{"compound": "orthorhombic Cd2GeO4", "space_group": "No. 70", "method": "r2SCAN shifted to the HSE06 gap", "direct absorption onset at α = 1 μm⁻¹ [eV]": 3.17, "computed absorption onset relative to the band gap [eV]": 0.49, "direct absorption onset at α = 10 μm⁻¹ [eV]": 3.99, "direct contribution to the absorption coefficient at 589 nm [per μm]": 0.00, "ideal solar cell efficiency for a 0.5 μm thick absorber with direct absorption only [%]": 2.9}